DFT results

Formula  Space group  Method  Remark  Magnetic moment [μB per formula unit]
monoclinic LiBiO₂  Cc, #9  optB86b-vdW  -  0.00
orthorhombic BaTiO₃  Cmcm, #63  r2SCAN+rVV10  -  0.00
orthorhombic Fe₃Al₂Si₄  Cmcm, #63  LAK  in its own antiferromagnetic order  0.00
rhombohedral LiNi₂ZnH₆  R3, #146  r²SCAN  -  0.00
tetragonal Mg₂Mn₂SeTe₃  P4̄m2, #115  r²SCAN  not the ground state  10.0
tetragonal BaSn₂SeI₄  I4/mcm, #140  r2SCAN+rVV10  -  0.00
monoclinic Sr₂La₂Cr₃MoO₁₂  C2/m, #12  r²SCAN  -  2.0
monoclinic Ni₂GaSi  P2₁/m, #11  GGA-PBEsol  -  0.00
monoclinic TlSbO₂  C2/c, #15  r2SCAN+rVV10  -  0.00
CoPtCu  P4/nmm  HSE  -  2.29
monoclinic Sn₃WO₆  C2/c, #15  GGA-PBEsol  -  0.00
trigonal Pb₂FeSe₂Te  P3m1, #156  GGA-PBE  another spin order may be lower  3.75
tetragonal CaLa₅Se₈  I4̄, #82  r2SCAN+rVV10  -  0.00
hexagonal Ba₄Ta₂O₉  P6̄, #174  r2SCANh  -  0.00
trigonal NiPt₃Al₆  P3m1, #156  r²SCAN  -  0.00
AgAuF6  R-3  r²SCAN  -  0.00